Simulation summary

## Hf5In3 in P63/mcm
r²SCAN results
ρ_calc: 11.62 g cm⁻³
decomposition energy (negative if stable): 35 meV/atom
atomization energy per atom: 5.07 eV per atom
density of states at the Fermi energy: 0.87 per eV per atom

## BaCaAu2Zn2 intermetallic in P-3m1
r²SCAN results
Ba 5d PDOS at E_F (states/eV/Ba atom): 0.90
Ca 3d PDOS at E_F (states/eV/Ca atom): 0.55
Au 5d PDOS at E_F (states/eV/Au atom): 0.042
Zn 3d PDOS at E_F (states/eV/Zn atom): 0.004

## Ba2CsF15La4LiN in Cmmm
r2SCAN+rVV10 results
mean atomic volume: 16.0 A^3/atom

## niobium gallium silicide Nb12Ga3Si in Pmmm
r²SCAN results
reflectance dip wavelength: 460 nm
reflectivity at the dip wavelength: 52 %

## strontium calcium germanide SrCaGe in P4/nmm, (100) face, slab thickness = 12.2 Å
TASK results
surface ionization potential (IP): 2.47 eV

## La5Fe3Al2 intermetallic in I2_13
r²SCAN results
La 5d PDOS per atom integrated over occupied states: 2.4
centroid of the occupied La 5d PDOS (E_F = 0): -1.61 eV
La 4f PDOS per atom integrated over occupied states: 0.2
centroid of the occupied La 4f PDOS (E_F = 0): -1.09 eV
Fe 3d PDOS per atom integrated over occupied states: 6.8
centroid of the occupied Fe 3d PDOS (E_F = 0): -2.06 eV

## Mo2Ir5Pd intermetallic in Amm2
r²SCAN results
real permittivity ε′ at 633 nm: 10
dielectric loss factor ε″ at 633 nm wavelength: 43

## VFeIrZn intermetallic in F-43m
r²SCAN results
interband ε_2 at 0.5 eV: 70
interband ε_2 at 0.75 eV: 59
interband ε_2 at 1 eV: 42
interband ε_2 at 1.25 eV: 40
interband ε_2 at 1.5 eV: 32
interband ε_2 at 2 eV: 30

## GeSe2 in Ibam
r2SCAN and r2SCAN+rVV10 results
maximum polar LO phonon wavenumber: 315 cm-1

## CuFSeSr in P4/nmm
r²SCAN results
Froehlich coupling parameter of the electron polaron: 1.27
polaron binding energy E_pol (electron): 39 meV
effective mass of the electron polaron: 0.36 m_e
mean longitudinal optical phonon energy: 30 meV

## tantalum iridium aluminum antimonide Ta2Ir2AlSb in I-42d
r²SCAN results
bulk-to-shear modulus ratio: 2.28
longitudinal speed of sound: 4.92 km/s
S-wave velocity V_S: 2.59 km/s
Debye velocity: 2.89 km/s
Debye temperature (Θ_D): 323 K
theoretical minimum κ_L: 0.79 W/(m K)

## zirconium molybdenum nitride Zr2MoN in Immm
PET-MAD-S 1.6 (machine-learned potential) results
formation enthalpy: -0.75 eV per atom